Simulation summary

monoclinic Sr7PdGa16Te16Se16 (P2)
functional: HSEsol
enthalpy of formation: -0.95 eV/atom

cubic U3Pd3Sb4 (I-43d)
functional: r²SCAN
E above hull: 0.0 meV/atom
cohesive energy: 4.63 eV/atom
volumetric mass density: 10.79 g cm⁻³
formation energy with SOC: -0.742 eV/atom

TlAlPAs (Cm)
functional: HSE
enthalpy of formation: -0.26 eV/atom

cubic Fe3In (Pm-3n)
functional: PBEsol+DMFT
maximum dynamically screened moment of a d shell in the paramagnetic state: 2.096 Bohr magnetons
largest instantaneous d-electron local moment: 2.503 Bohr magnetons

tetragonal TaVPd2 (P4mm)
functional: r2SCAN+rVV10
volume per atom: 15.1 Å³/atom

tetragonal CaRu2GeAs (I4mm)
functional: GGA-PBEsol
C33: 166.4 GPa
C44: 51.87 GPa
ν (Hill average): 0.282
polycrystalline P-wave velocity: 5.261 km/s
transverse wave speed cT in a polycrystalline solid: 2.900 km/s
Debye temperature from elastic wave velocities: 369.4 K

monoclinic C6H9ClN2O6S (P21)
functional: r2SCAN+rVV10
splitting of the top two valence bands: 0.00 eV

orthorhombic Mn5B6 (Cmmm), (111) facet
functional: r²SCAN
E_vac − EF: 4.84 eV